DFT results

Formula & Method & Root mean square Fermi speed [×10⁶ m/s] & Coupling weighted logarithmic mean phonon energy [meV] & Coupling weighted root mean square phonon energy [meV] & Lambda times mean square phonon energy [meV²] & Phonon energy below which half of lambda lies [meV] & Highest phonon energy [meV] \\
\hline
fluorite PaO2 & r2SCAN meta-GGA & 0.28 & 35 & 41 & 630 & 44 & 64 \\